{"compound": "ferroelectric orthorhombic HfO2", "system": "Zr-Sr pair (Zr_Hf–Sr_Hf)", "method": "HSE06 hybrid DFT", "remark": "the host may rearrange around Sr_Hf–Zr_Hf(+2); shallow levels aren't counted", "highest thermodynamically stable charge state [e]": 2}
{"compound": "diamond (C)", "system": "H-Si pair (H_i–Si_C)", "method": "HSE06 hybrid DFT", "remark": "shallow levels aren't counted", "highest thermodynamically stable charge state [e]": 1, "lowest stable q [e]": -1}
{"compound": "α-Al2O3", "system": "vacancy-F pair (V_O–F_O)", "method": "HSE06 hybrid DFT", "remark": "shallow levels aren't counted", "highest thermodynamically stable charge state [e]": 3}